Task: estimate the DFT-r2SCAN result for CuAu2F6 in C2/c.
Answer: energy above the convex hull 76 meV/atom, cohesive energy of the solid 3.02 eV atom⁻¹, volumetric mass density 7.20 g/cm3 and formation energy per atom including spin-orbit coupling -1.255 eV atom⁻¹

Q: What does DFT-PBEsol give for Ag3SiF7 in #8?
A: The lowest Γ-point phonon frequency excluding acoustic modes (imaginary reported as negative) is 33.53 cm⁻¹.